the Cs-Rb-Cd-Sn compound CsRbCdSn (space group P21/m) was studied in DFT-r2SCAN, where its electron density of states mass equals 0.64 m_e, its effective density of conduction states at 300 K equals 1.3e+19 per cm³, its distance to the next conduction band equals 0.59 eV, its hole mass equals 2.1 m_e, its hole density of states mass equals 4.9 m_e and its effective density of valence states at 300 K equals 2.7e+20 per cm³.
CuBC4N4 (space group P-43m) was studied in DFT-HSE06, where its calculated least direct gap equals 4.99 eV and its calculated band gap with spin-orbit coupling equals 4.76 eV.
the copper iron bromide CuFeBr4 (space group C2221) was studied in r2SCAN+U+rVV10, where its energy above hull equals 87 meV/atom and its density equals 4.29 g/cm³.
Within DFT-r2SCAN, the zirconium aluminum nitride Zr2AlN (space group P63/mmc) is found to have a shear modulus of 105 GPa and a Young's modulus of 255 GPa.
Within DFT-PBEsol, the vanadium boride V2B3 (space group Cmcm) (+2% biaxial (001) strain at constant perpendicular cell length) is found to have a lowest optical phonon at the zone centre (negative if imaginary) of 182.8 cm⁻¹.
Within DFT-r2SCAN, the vanadium molybdenum silicide VMoSi (space group P-62m) is found to have a bulk modulus of 230 GPa.
P2/c NiWO4(120) on P21/c TaON(100) was studied in r2SCAN+rVV10, where its work of separation equals 1.18 J/m², its shortest distance across equals 1.99 Å and its interface dipole equals 0.384 eV.
Within r2SCAN+SOC, the (110) surface of Ag-Cu-Al compound Ag2Cu3Al8 (space group Cmmm) (film thickness 13.7 Å) is found to have a density of states within about 0.2 eV of the Fermi level of 0.308 states/eV per atom.
Within r2SCAN+U, the cesium silver cerium bromide CsAgCeBr5 (space group C2/c) is found to have an energy above hull of 44 meV/atom and a density of 4.01 g/cm³.
Na2SbF5 (space group P212121) was studied in DFT-r2SCAN, where its field gradient Vzz (Sb) equals -26.5 ×10²¹ V/m², its field gradient's asymmetry (Sb) equals 0.22, its quadrupole coupling size (Sb) equals 349 MHz and its highest NQR line (Sb) equals 104 MHz.
HfMnSb2O8 (space group Cmmm) was studied in DFT-HSE06, where its calculated band gap equals 1.75 eV.
Within DFT-r2SCAN, the aluminum hafnium titanium nitride AlHfTi2N4 (space group P2/m) (constrained to the ScHfTi2N4 lattice) is found to have a mean distance to the nearest neighbour of 2.150 Å and a mean distance from the Al site to its 6 nearest neighbours of 2.116 Å.
the rubidium scandium hafnium telluride Rb2Sc2HfTe6 (space group C2/m) was studied in DFT-HSE06, where its calculated band gap equals 1.17 eV.
Holes in the valence band of indium gallium nitride InGaN2 (space group Pmc21) was studied in r2SCAN + SOC (remark: The undoped crystal's own electrons and holes change the coefficient by 10 μV/K or more up to 10¹⁸ per cm³ at 900 K, and the second set's often at heavier doping and lower temperature too. Those values hang on the gap, and on giving electrons and holes the same relaxation time. r2SCAN usually makes a gap too narrow. HSE06 gives these bands a gap of 1.60 eV), where its highest power factor over relaxation time (300 K) equals 10 ×10¹⁰ W/(m K² s), its highest power factor over relaxation time (600 K) equals 31 ×10¹⁰ W/(m K² s) and its highest power factor over relaxation time (900 K) equals 55 ×10¹⁰ W/(m K² s).
Mg2SrSb2O8 (space group P-3) was studied in PBEsol+D3(BJ), where its mean electron mass equals 0.46 m_e.
Within r2SCAN+rVV10, the cesium cobalt vanadium sulfide Cs2CoVS4 (space group Fddd) is found to have a net moment of 0.00 μB/atom.
the Fe-Nb-Sn compound Fe2NbSn (space group Fm-3m) was studied in DFT-r2SCAN, where its nearest neighbours (Fe–Nb) equals 2.69 Å and its nearest neighbours (Fe–Sn) equals 2.69 Å.
the barium cadmium gallium oxide BaCdGa4O8 (space group Imm2) was studied in TASK, where its calculated band gap equals 4.10 eV.
the calcium magnesium manganese selenide Ca2MgMnSe4 (space group P2/m) (T = 600 K) was studied in DFT-r2SCAN, where its frequency below which heat is carried (50%) equals 62 cm-1 and its frequency below which heat is carried (90%) equals 149 cm-1.
the erbium chromium oxide ErCrO4 (space group I4122) was studied in r2SCAN+U, where its quadrupole coupling size (O) equals 2.60 MHz and its highest NQR line (O) equals 0.690 MHz.
Y3Ga4Al7 (space group C2/m) was studied in DFT-r2SCAN, where its shear modulus equals 45.4 GPa, its Young's modulus equals 115 GPa, its Poisson ratio equals 0.27, its density equals 4.65 g/cm³, its hydrostatic bulk modulus equals 83.2 GPa and its universal anisotropy index equals 0.50.
the lanthanum yttrium iridium oxide LaYIrO6 (space group P-31c) was studied in DFT-r2SCAN, where its electron mass (in the ab plane) equals 1.5 m_e and its electron mass (along c) equals 1.5 m_e.
the calcium oxide CaO2 (space group C2/c) was studied in DFT-r2SCAN, where its calculated least direct gap equals 3.71 eV.
Within DFT-HSE06, antisite S on the Zn sublattice (S_Zn) in 6H-ZnS (site 2a: 0 0 0) is found to have an emission width at 300 K (hole capture at charge -1) of 0.58 eV.